With HSE06, we obtain for CsBi$_5$S$_8$ (cesium bismuth sulfide) [C2/m] a total spin moment per formula unit of 0.00 μB.
With PBE, we obtain for CrB (chromium boride) [Pnma] a total magnetic moment per formula unit of 0.00 μB.
Calculations on CsBi$_2$CuS$_4$ (cesium bismuth copper sulfide) [Cmc2$_1$] with r²SCAN+rVV10 yield a magnetic moment per formula unit of 0.00 μB.
With WC, we obtain for intermetallic Ti$_2$Ta$_2$Co$_5$Ni [P4/mmm] (remark: another spin order may be lower) a total spin moment per formula unit of 3.28 μB.
With PBE, we obtain for scheelite CaWO$_4$ a net magnetic moment of 0.00 μB/formula unit.
With r²SCAN+rVV10, we obtain for Na5AuF4 [R-3m] a total magnetic moment of 0.00 μB per formula unit.
With r²SCAN+rVV10, we obtain for Tl$_2$InTaTe$_4$ (thallium indium tantalum telluride) [I$\bar{4}$2m] a magnetic moment per formula unit of 0.00 μB.
Calculations on Rb$_2$LaIO$_6$ [Fm$\bar{3}$m] with PBE yield a total spin moment of 0.00 μB per formula unit.
With r²SCAN+rVV10, we obtain for Ba$_3$In$_2$O$_5$Cl$_2$ [I4/mmm] a total magnetic moment per formula unit of 0.00 μB.
With r²SCAN+rVV10, we obtain for TlLaIn$_4$I$_8$ (thallium lanthanum indium iodide) [I$\bar{4}$] a total magnetic moment of 0.00 μB/formula unit.
With HSE06, we obtain for olivine-type LiCoPO$_4$ a total spin moment of 0.00 μB per formula unit.
With MVS, we obtain for zircon GdVO$_4$ (remark: other calculations of this phase find no net moment) a total spin moment of 7.00 μB per formula unit.